DFT results

* PtBa$_{4}$SI$_{2}$ (P2/m): MACE-MPA-0 (machine-learned potential) (remark: without LO-TO splitting) highest-frequency Γ mode without LO–TO splitting 147 cm^-1
* Nb$_{2}$SrO$_{6}$ (Pbcn): DFT-PBEsol (remark: doubtful) conduction-band effective mass 4.19 m0
* BiAu$_{2}$Ca$_{5}$ (I4/mcm): DFT (r2SCAN) DOS at E$_{F}$ with SOC 0.57 per eV per atom
* Sc6CuAuAl4 (I4/mmm): WC density of states N(E) averaged over approximately E$_{F}$ ± 0.4 eV 0.721 states/eV per atom
* CdFrCl$_{3}$ (Pm-3m): r²SCAN+rVV10 DOS effective mass m$_{d}$* of the conduction band 0.27 m0, effective density of states for electrons at T = 300 K 3.6e+18 cm⁻³, energy distance from the lowest conduction band to the next 3.85 eV, effective hole mass 0.89 m0, hole density-of-states effective mass 4.9 m0, N$_{v}$ at 300 K 2.7e+20 cm⁻³
* CuTmCaSe$_{3}$ (Cmcm): DFT (r2SCAN) (remark: 4f levels left out) E above hull 0.0 meV/atom, ρ$_{calc}$ 6.21 g/cm3
* TlMnAlF6 (P312): hybrid DFT (HSE06) magnitude of the largest Mn magnetic moment within atomic spheres 4.29 μ_B
* Sr3FeTiO7 (I4mm): DFT (r2SCAN) (remark: the magnetic order is undecided) largest site-resolved magnetic moment 3.10 μ_B, magnetization 0.29 T, modulus of the electron spin polarization P(E$_{F}$) 35 %, min(E$_{non}$-FM) − E$_{FM}$ 0.0 meV per magnetic atom
* Fe$_{2}$CsP$_{2}$ (I4/mmm): DFT (r2SCAN) heat of formation -0.4 eV/atom
* Ir$_{5}$Rh$_{6}$Ni (Cmmm): DFT (r2SCAN) bare conduction-electron plasma energy E$_{p}$ 5.91 eV, plasmonic figure of merit −ε′/ε″ at 633 nm 0.89, percentage of solar radiation absorbed by an opaque slab 18 %, visible transmittance T$_{vis}$ at a film thickness of 10 nm 9 %, spectral width of the hyperbolic regime 0.00 eV, average interband ε₂ between 800 and 2500 nm 100
* EuReH9 (P63/mmc): DFT (r2SCAN) E above hull 0.0 meV/atom, cohesion energy 3.10 eV/atom, ρ$_{calc}$ 6.00 g/cm3, energy of formation including the spin-orbit interaction -0.294 eV/atom
* Hg$_{3}$Na$_{2}$S$_{4}$ (Pbca): r²SCAN+SOC valence-band spin splitting 0.00 meV, spin-splitting parameter α of the valence band 0.00 eV Å, conduction band spin-splitting energy 0.00 meV, conduction-band spin-splitting coefficient α 0.00 eV Å
* In$_{3}$CuPt$_{2}$Y$_{3}$ (P-62m): DFT (r2SCAN) heat of formation -0.9 eV/atom
* Mn$_{3}$Cr$_{13}$ (Amm2): DFT (r2SCAN) Drude plasma frequency 2.90 eV, Fermi velocity v$_{F}$ (rms) 3.26 ×10⁵ m/s, interconnect figure of merit ρλ 20.2 ×10⁻¹⁶ Ω m², min. plasma freq. 2.63 eV, ω$_{p}$,max 3.04 eV, resistivity scaling figure of merit ρλ for the best axis 18.9 ×10⁻¹⁶ Ω m²
* hexagonal diamond Si: optPBE-vdW strong-absorption edge at α = 10 × 10⁴ cm⁻¹ 2.449 eV, reflectance R at λ = 589 nm 40.48 %, index of refraction at 589 nm 4.498, extinction coefficient κ (λ = 589 nm) 0.061, index of refraction at 193 nm 0.852, extinction coefficient κ (λ = 193 nm) 2.681; vs experiment: Si (Fd-3m): refractive index 3.4 (infrared)
* Pb$_{6}$O$_{10}$BN (Pmmn): r²SCAN+rVV10 E above hull 0.0 meV/atom, cohesion energy 4.58 eV/atom, ρ$_{calc}$ 7.84 g/cm3, energy of formation including the spin-orbit interaction -1.261 eV/atom
* Zn$_{6}$AgBa (P4/mmm): WC density of states N(E) averaged over approximately E$_{F}$ ± 0.2 eV 0.496 states/eV per atom
* YF$_{3}$ (P-3c1): DFT (r2SCAN) ρ$_{calc}$ 5.28 g/cm3, energy above the convex hull of competing phases 27 meV/atom, cohesion energy 6.15 eV/atom; vs experiment: YF3 (Pnma): density 5.07 g/cm³, cohesive energy 6.14 eV per atom (heats of formation)
* GaIn$_{3}$P$_{4}$ (P-43m), interstitial hydrogen (H$_{\mathrm{i}}$), in the growth that favours it most: r²SCAN with HSE06 band edges formation energy (charge +1, Fermi level at VBM) 0.85 eV, formation energy (charge -1, Fermi level at VBM) 3.38 eV
* RuTi$_{2}$O$_{6}$ (P-42$_{1}$m): r²SCAN+U shear modulus 109 GPa, Young's modulus E 285 GPa
* Sc3IrIn2Al3 (P-62m): DFT (r2SCAN) D(E$_{F}$) 0.30 per eV per atom
* CuBS$_{2}$ (I-42d), mobile electrons: HSE06+SOC maximum PF/τ at 300 K with a Seebeck coefficient of at least 100 μV/K in magnitude 2.8 ×10¹⁰ W/(m K² s), maximum PF/τ at 600 K with a Seebeck coefficient of at least 100 μV/K in magnitude 27 ×10¹⁰ W/(m K² s)
* TlAgB2Br8 (R-3): r²SCAN+rVV10 conduction-band effective mass 0.70 m0
* CsLiSi2O5 (P21): hybrid DFT (HSE06) computed energy band gap 6.7 eV